Simulation summary

Crystal, Symmetry, Theory, Calculated offset of the lowest direct bandgap above the fundamental bandgap with the GLLB-SC functional [eV]
MgHgCd2Se4, I-42m, GLLB-SC, 0.00